DFT results

[r2SCAN] Ca2Ga5Ge (Cmcm): resistivity times mean free path along worst axis = 36.1 ×10⁻¹⁶ Ω m²
[r2SCAN] Ba2AuIn4Ge3 (P-4m2): resistivity times mean free path along worst axis = 148 ×10⁻¹⁶ Ω m²
[r2SCAN] La2RuAl (P6_3cm): resistivity times mean free path along worst axis = 31.4 ×10⁻¹⁶ Ω m²
[r2SCAN] ZnGa14Sn (P4/mmm): resistivity times mean free path along worst axis = 7.39 ×10⁻¹⁶ Ω m²
[r2SCAN] ScSe (P6_3/mmc): resistivity times mean free path along worst axis = 22.6 ×10⁻¹⁶ Ω m²
[r2SCAN] Mg4Au5Zn (P4/mmm): resistivity times mean free path along worst axis = 11.1 ×10⁻¹⁶ Ω m²
[r2SCAN] HfTa2Al2 (P4/mbm): resistivity times mean free path along worst axis = 38.4 ×10⁻¹⁶ Ω m²
[r2SCAN] ScMg3Pd6 (P2_1/m): resistivity times mean free path along worst axis = 27.6 ×10⁻¹⁶ Ω m²
[r2SCAN] ZrAu4In (Cmmm): resistivity times mean free path along worst axis = 33.1 ×10⁻¹⁶ Ω m²
[r2SCAN] MoPdPt14 (P4/mmm): resistivity times mean free path along worst axis = 9.63 ×10⁻¹⁶ Ω m²
[r2SCAN] NbPd2Zn3 (P4/mmm): resistivity times mean free path along worst axis = 20.4 ×10⁻¹⁶ Ω m²
[r2SCAN] Ti6RhTe2 (P-62m): resistivity times mean free path along worst axis = 47.6 ×10⁻¹⁶ Ω m²
[r2SCAN] Ca5Ga2Ge5 (C2/m): resistivity times mean free path along worst axis = 130 ×10⁻¹⁶ Ω m²
[r2SCAN] ScMg2Ru (Immm): resistivity times mean free path along worst axis = 27.2 ×10⁻¹⁶ Ω m²
[r2SCAN] LaNi3Au2 (P6/mmm): resistivity times mean free path along worst axis = 19.2 ×10⁻¹⁶ Ω m², spin polarisation of current = 3 %
[r2SCAN] ScMgCu10 (Pmmm): resistivity times mean free path along worst axis = 13.9 ×10⁻¹⁶ Ω m²
[r2SCAN] Li3MnV2Se6 (C2/m): resistivity times mean free path along worst axis = 75.0 ×10⁻¹⁶ Ω m², spin polarisation of current = 100 %
[r2SCAN] Mg2Ag6In (P4_2/mnm): resistivity times mean free path along worst axis = 12.6 ×10⁻¹⁶ Ω m²
[r2SCAN] HfPdSi (Pnma): resistivity times mean free path along worst axis = 237 ×10⁻¹⁶ Ω m²
[r2SCAN] Y2Rh5Sb2 (P4/mmm): resistivity times mean free path along worst axis = 21.2 ×10⁻¹⁶ Ω m²
[r2SCAN] Ta3Al (Cmcm): resistivity times mean free path along worst axis = 27.3 ×10⁻¹⁶ Ω m²
[r²SCAN+rVV10] Ca5Sb2 (C2/c): resistivity times mean free path along worst axis = 102 ×10⁻¹⁶ Ω m², spin polarisation of current = 91 %
[r2SCAN] Sn5As4S (I4/mmm): resistivity times mean free path along worst axis = 14.1 ×10⁻¹⁶ Ω m²
[r2SCAN] La2PdAu (P2_1/m): resistivity times mean free path along worst axis = 17.1 ×10⁻¹⁶ Ω m²